Calculated properties

Within r²SCAN, MgPd5Au6 (space group Immm) is found to have a D(E<sub>F</sub>) of 0.31 per eV per atom.